Computed values

According to GGA-PBEsol, SbSc3Te2 [P-3m1] has a 300 K nanowire resistivity for a square cross section 8 nm on a side of 56.8 micro-ohm cm. At the GGA-PBEsol level, Be2Ge2Zr3 [Immm] shows a 300 K nanowire resistivity for a square cross section 8 nm on a side of 24.5 micro-ohm cm. At the GGA-PBEsol level, K2O2Y [P-3m1] shows a 300 K nanowire resistivity for a square cross section 8 nm on a side of 17.1 micro-ohm cm.